Computed values

Within r²SCAN, tetragonal ordered MgHf0.5Zr0.5 in P4mm, no. 99 is found to have a states at the Fermi level per eV per atom of its element (Hf 5d) of 0.67 and a states at the Fermi level per eV per atom of its element (Zr 4d) of 0.71.

Within r²SCAN, Ba3Mg4Si4 in Immm is found to have a states at the Fermi level per eV per atom of its element (Ba 5d) of 0.093 and a states at the Fermi level per eV per atom of its element (Si 3p) of 0.076.

rhombohedral intermetallic CaPtAu2Ga4 in R-3m, no. 166 was studied in r²SCAN, where its states at the Fermi level per eV per atom of its element (Ca 3d) equals 0.31, its states at the Fermi level per eV per atom of its element (Pt 5d) equals 0.20, its states at the Fermi level per eV per atom of its element (Au 5d) equals 0.094, its states at the Fermi level per eV per atom of its element (Ga 4s) equals 0.086 and its states at the Fermi level per eV per atom of its element (Ga 4p) equals 0.38.

Within r²SCAN, orthorhombic intermetallic La2Rh5Cu5 in Pmmm, no. 47 is found to have a states at the Fermi level per eV per atom of its element (La 5d) of 0.17, a states at the Fermi level per eV per atom of its element (La 4f) of 0.043, a states at the Fermi level per eV per atom of its element (Rh 4d) of 1.00 and a states at the Fermi level per eV per atom of its element (Cu 3d) of 0.22.

Ca4Ir6O19 in I23 was studied in r²SCAN, where its states at the Fermi level per eV per atom of its element (Ca 3d) equals 0.021, its states at the Fermi level per eV per atom of its element (Ir 5d) equals 0.51 and its states at the Fermi level per eV per atom of its element (O 2p) equals 0.12.

Within r²SCAN, ScZnAl2 in P4/mmm is found to have a states at the Fermi level per eV per atom of its element (Sc 3d) of 0.57, a states at the Fermi level per eV per atom of its element (Zn 3d) of 0.012 and a states at the Fermi level per eV per atom of its element (Al 3p) of 0.19.

monoclinic zirconium nickel palladium arsenide Zr3NiPd3As4 in Pm, no. 6 was studied in r²SCAN, where its states at the Fermi level per eV per atom of its element (Zr 4d) equals 0.25, its states at the Fermi level per eV per atom of its element (Ni 3d) equals 0.19, its states at the Fermi level per eV per atom of its element (Pd 4d) equals 0.071, its states at the Fermi level per eV per atom of its element (As 4s) equals 0.004 and its states at the Fermi level per eV per atom of its element (As 4p) equals 0.069.

Within r²SCAN, orthorhombic intermetallic CaAu2In4 in Cmmm, no. 65 is found to have a states at the Fermi level per eV per atom of its element (Ca 3d) of 0.20, a states at the Fermi level per eV per atom of its element (Au 5d) of 0.060, a states at the Fermi level per eV per atom of its element (In 5s) of 0.071 and a states at the Fermi level per eV per atom of its element (In 5p) of 0.28.